[DFT-r2SCAN] BeAl₂SiN₄ (space group I-42m, no. 121): Al 3p orbital occupancy per atom = 0.8, centroid of the occupied Al 3p PDOS (E_VBM = 0) = -2.96 eV, Si 3p orbital occupancy per atom = 1.1, centroid of the occupied Si 3p PDOS (E_VBM = 0) = -3.74 eV, N 2p orbital occupancy per atom = 4.5, centroid of the occupied N 2p PDOS (E_VBM = 0) = -2.40 eV
[DFT-r2SCAN] Ti3Rh2Zn3 (space group P-62m): Ti 3d orbital occupancy per atom = 3.0, occupied Ti 3d band center relative to the Fermi level = -2.07 eV, Rh 4d orbital occupancy per atom = 8.4, occupied Rh 4d band center relative to the Fermi level = -3.48 eV, Zn 3d orbital occupancy per atom = 10, occupied Zn 3d band center relative to the Fermi level = -7.30 eV